Calculated properties

* Bi5SbS3Te6, 2D form: LDA (remark: doubtful) E_vac − E_CBM 4.79 eV
* Sc4O4S3 in Amm2: r²SCAN B/G 2.35, longitudinal sound velocity vL 7.13 km/s, transverse elastic wave velocity vt 3.72 km/s, vm 4.16 km/s, θ_Debye 512 K, amorphous limit of the lattice thermal conductivity 1.4 W/mK
* BaYMnS4 in P-1, No. 2: r²SCAN band gap pressure coefficient 25.7 meV/GPa, computed hydrostatic deformation potential of the gap (dE_g/dlnV) -0.97 eV, computed slope of the minimum direct gap vs. ln(V/V0) -1.13 eV, slope of ln(magnetic moment) vs. ln(volume) 0.02, B 37.7 GPa
* Sr2Pd5Cu2Bi in P4/mbm, No. 127: r²SCAN formation energy -0.49 eV atom⁻¹
* Na2VBr4 in Cmmm, No. 65: r²SCAN+U+rVV10 me*[001] 1.2 m_0, electron mass parallel to the b-axis 1.9 m_0, electron effective mass along a 2.0 m_0
* Be2HgZn2Se5 in R3m, No. 160, ε_[11-20] = +1.5%, uniaxial: HSE06 computed VBM–CBM gap 1.54 eV
* CaZnP in C2/m, No. 12: HSE06 computed VBM–CBM gap 1.16 eV
* ordered Ta0.8Nb0.2Mo in P4/mmm, No. 123, (110) facet, 4.5-Å-thick slab: r²SCAN computed VBM–CBM gap 0.00 eV
* Sc3Ni7Cu2 in R-3m, No. 166: r²SCAN volume-normalised absorption cross-section of a small spherical particle in water over 400–700 nm 17 μm²/μm³, volume-normalised absorption cross-section of a small spherical particle in water over 700–1350 nm 3.7 μm²/μm³
* Ba4Mn3ZrO12 in R-3m, No. 166, T = 300 K: r²SCAN+U κL along a in a single 100 nm grain 3.6 W/mK, phonon thermal conductivity in the b direction inside one 100 nm grain 3.6 W/mK, grain-interior phonon thermal conductivity parallel to c at 100 nm grain size 4.3 W/mK
* Nb5Se4 in I4/m, No. 87, under +0.75% shear between [001] and [100]: PBEsol electronic density of states near the Fermi level (within about 0.2 eV) 0.543 states/eV per atom, strain energy 0.254 meV per atom, σ_shear 0.586 GPa
* α-B2O3 in P3_121, No. 152: r²SCAN0 computed Eg^dir 10.17 eV, density ρ 2.57 g/cm3, energy relative to competing phases -1962 meV per atom; vs observed: density 2.56 g/cm³ (B2O3-I (hexagonal))
* Zr2HfN in Immm, No. 71: PBEsol average volume per atom 17.6 Å³ per atom
* TaOsIr in I4_1/amd, No. 141: r²SCAN K0 326 GPa
* NbIrGa5 in P4/mmm: PBEsol electronic density of states near the Fermi level (within about 0.2 eV) 0.482 states/eV per atom
* RbAu(110) (Pm-3m)/SrZrO3(110) (Pm-3m) junction: r²SCAN+rVV10 with HSE06 band edges ΔEv (RbAu relative to SrZrO3) 2.98 eV, ΔEc (RbAu relative to SrZrO3) -1.69 eV
* YWN3 in C2/c, No. 15, Y(i) center, under the most favorable growth conditions for the defect: r²SCAN with HSE06 band edges (remark: further charges may be stable) formation energy in the +3 charge state with the Fermi level at the valence band maximum -4.25 eV, formation energy in the +2 charge state with the Fermi level at the valence band maximum -1.96 eV, formation energy in the +1 charge state with the Fermi level at the valence band maximum 0.39 eV
* ferroelectric orthorhombic HfO2, V(O) center, site at 0.13 0.43 0.36, multiplicity 4, Wyckoff letter a: r²SCAN with HSE06 band edges (remark: further charges may be stable) ZPL energy for hole capture by the +1 charge state 3.59 eV, lattice reorganization energy λ (h⁺ capture, initial q = +1) 1.07 eV, average phonon energy for hole capture in charge state +1 49 meV, HR factor S, lower limit (h⁺ capture, charge state +1) 21.8, luminescence peak if a centre of charge +1 captures a hole radiatively 2.52 eV
* Zr3SnC in Cmcm: r²SCAN+rVV10 formation energy -0.82 eV atom⁻¹
* InVSbF6 in P3, No. 143: r²SCAN+U+rVV10 dNN(Sb–F) 2.03 angstrom, dNN(V–F) 2.04 angstrom, dNN(In–F) 2.44 angstrom
* orthorhombic Ca2Sn: r²SCAN with spin–orbit coupling (remark: The undoped crystal's own electrons and holes change the coefficient by 10 μV/K or more up to 10¹⁹ per cm³ at 600 K and up to 10²⁰ at 900 K, and the second set's often at heavier doping and lower temperature too. Those values, of which some even have their sign reversed, hang on the gap, and on giving electrons and holes the same relaxation time. r2SCAN usually makes a gap too narrow. HSE06 gives these bands a gap of 0.37 eV) σaa/τ at zero doping and T = 300 K 0.0062 ×10¹⁸ per Ω m s, σaa/τ at zero doping and T = 600 K 0.34 ×10¹⁸ per Ω m s, σaa/τ at zero doping and T = 900 K 1.7 ×10¹⁸ per Ω m s, intrinsic electrical conductivity in the b direction divided by the relaxation time at 300 K 0.0064 ×10¹⁸ per Ω m s, intrinsic electrical conductivity in the b direction divided by the relaxation time at 600 K 0.28 ×10¹⁸ per Ω m s, intrinsic electrical conductivity in the b direction divided by the relaxation time at 900 K 1.3 ×10¹⁸ per Ω m s
* Ba8As5Se in I-4, No. 82, (101) facet, terminated by half a plane of As, with Ba and Se beneath and, on the other side, terminated by half a plane of As, with Ba, As, 2 Ba, As, Ba, As, Ba and As beneath: r²SCAN+rVV10 average surface energy of the two slab faces 0.76 J/m², directionally averaged mean tensile surface stress f -0.2 N/m
* Ca4Al2Si2O11 in C2, B on Si's site: HSE06 (+1/0) donor level above the valence band 0.82 eV, donor ionization energy (+1/0) 5.75 eV, acceptor ionization energy (0/-1) 0.88 eV, (0/-1) acceptor level below the conduction band 5.69 eV
* Na3Y2USe6 in C2/m, No. 12: r²SCAN+rVV10 E_hull 6 meV per atom, cohesive energy 4.70 eV atom⁻¹, density ρ 5.15 g/cm3, formation energy with SOC -1.833 eV atom⁻¹